First-principles data

We ran PET-OMAD-S (machine-learned potential) on Be4SeTe3 (space group P-4m2) and found that its unit cell volume is 166.1 Å³ and its number of formula units Z is 1.

When ordered Ga₀.₁₂₅Sc₀.₈₇₅N (space group No. 166) is calculated with DFT (r2SCAN), the unit cell volume (hexagonal axes, 48 atoms) is 538.0 Å³ and the volume per atom is 11.21 Å³.

We ran DFT (r2SCAN) on In₂AlP₂N (space group No. 156) and found that its unit cell volume is 122.0 Å³ and its number of formula units Z is 1.

We ran DFT-PBEsol on orthorhombic PdSi and found that its unit cell volume is 116.3 Å³, its number of formula units Z is 4 and its volume per atom is 14.54 Å³.

When CuAsTe2 (space group R-3m) is calculated with SevenNet-0 (machine-learned potential), the unit cell volume (hexagonal axes) is 281.3 Å³ and the number of atoms in the cell is 12.

When ZrPd₂Sn (space group No. 194) is calculated with r²SCAN+rVV10, the unit cell volume is 146.9 Å³ and the number of formula units Z is 2.

When fcc Ca (space group No. 225) is calculated with DFT-PBEsol, the unit cell volume (4 atoms) is 162.4 Å³ and the volume per atom is 40.60 Å³.

When TiMoCN (space group No. 164) is calculated with r²SCAN-L, the unit cell volume (8 atoms) is 81.79 Å³.

When NaLi₂NbSe₄ (space group No. 12) is calculated with r²SCAN+rVV10, the unit cell volume (64 atoms) is 1355 Å³ and the volume per atom is 21.17 Å³.

When MnGeSi2N5 (space group P21/m) is calculated with DFT (r2SCAN), the unit cell volume is 200.0 Å³, the number of formula units Z is 2 and the volume per atom is 11.11 Å³.

We ran DFT (r2SCAN) on TaVMo₂ (space group No. 12) and found that its unit cell volume (8 atoms) is 124.8 Å³ and its volume per atom is 15.60 Å³.

We ran AM05 on rock-salt AgBr (space group No. 225) and found that its unit cell volume (8 atoms) is 186.5 Å³.

We ran DFT (r2SCAN) on FeRu₂Pd (space group No. 187) and found that its unit cell volume (Z = 1) is 54.00 Å³.

We ran vdW-DF3-opt2 on Mg₂Ga (space group No. 129) and found that its unit cell volume is 123.8 Å³, its number of formula units Z is 2 and its volume per atom is 20.63 Å³.

We ran DFT (r2SCAN) on YHfIr₂ (space group No. 123) and found that its unit cell volume (Z = 1) is 74.80 Å³ and its volume per atom is 18.70 Å³.

We ran hybrid DFT (HSE06) on MoPt2-type VPt₂ and found that its unit cell volume (Z = 2) is 85.37 Å³ and its volume per atom is 14.23 Å³.

When TlAlPAs (space group No. 25) is calculated with DFT-PBEsol, the unit cell volume (4 atoms) is 98.92 Å³ and the volume per atom is 24.73 Å³.

We ran DFT (r2SCAN) on Ni6Cu2Sn4BiSb (space group P1) and found that its unit cell volume (14 atoms) is 237.7 Å³ and its volume per atom is 16.98 Å³.

We ran DFT-PBEsol on RbBrF₂ (space group No. 194) and found that its unit cell volume (Z = 2) is 214.9 Å³.

We ran DFT-PBE on LaTaO₄ (space group No. 88) and found that its unit cell volume is 346.6 Å³, its number of formula units Z is 4 and its volume per atom is 14.44 Å³.

When InGaSSe (space group P3m1) is calculated with PBE+D3(BJ)-ATM, the unit cell volume is 203.0 Å³ and the number of atoms in the cell is 8.

We ran DFT (r2SCAN) on theta-TaN and found that its unit cell volume (Z = 1) is 21.54 Å³.

When LiAgF₂ (space group No. 12) is calculated with DFT (r2SCAN), the unit cell volume (8 atoms) is 90.48 Å³.

When Zr₂Ti₃Ir (space group No. 166) is calculated with DFT (r2SCAN), the unit cell volume (hexagonal axes, 18 atoms) is 329.8 Å³.